monoclinic Zn(H₂PO₂)₂·H₂O (#14) by r²SCAN -> minimum hydrogen–oxygen bond distance d_min 0.98 Å, minimum hydrogen–phosphorus bond distance d_min 1.40 Å, minimum phosphorus–oxygen bond distance d_min 1.51 Å, minimum zinc–oxygen bond distance d_min 2.04 Å